Calculated properties

DFT-r2SCAN gives Ti2MoFe (space group Fm-3m) a total magnetic moment per formula unit of 1.25 μB.

HSE06+D3(BJ) predicts that HfTa2VS8 (space group P2/m) (remark: another spin order may be lower) has a total spin moment per formula unit of 1.79 μB.

DFT (LDA) predicts that IrRh2Co9 (space group P-62m) (remark: another spin order may be lower) has a magnetic moment of 15.33 μB per formula unit.

WC gives MnCo4Pd4 (space group I4/mmm) (remark: another spin order may be lower) a total spin moment of 11.94 μB per formula unit.

RPBE gives B2 ZrCo a net moment of 1.0 μB per formula unit.

DFT-r2SCAN gives MgHg6 (space group R-3) a net moment of 0.00 μB/formula unit.

r2SCAN+rVV10 predicts that Hg2NiPdS4 (space group P-1) has a magnetic moment per formula unit of 0.00 μB.

DFT-r2SCAN gives Co6Ni5Rh (space group Cmmm) a total spin moment per formula unit of 15.82 μB.

r2SCAN+rVV10 gives Ru3BiSb5 (space group P21) a total spin moment of 0.00 μB/formula unit.

vdW-DF-cx gives Y2SbTe4 (space group R-3m) a net moment of 0.00 μB/formula unit.

WC gives CePt (space group Pm-3m) a magnetic moment of 0.01 μB/formula unit.

DFT-r2SCAN predicts that Y4Ni2InB6 (space group R-3m) has a net magnetic moment per formula unit of 0.00 μB.

DFT-r2SCAN gives KLa4Zn2GeAsO5 (space group P21/m) a magnetic moment of 0.00 μB per formula unit.

r2SCAN+rVV10 predicts that HfTiSe3 (space group Pnma) has a magnetic moment of 0.00 μB/formula unit.

DFT-r2SCAN predicts that Mo3B (space group Cmcm) has a net moment of 0.00 μB/formula unit.

DFT-r2SCAN gives Rh2FeAl (space group I4/mmm) a total spin moment of 4.54 μB/formula unit.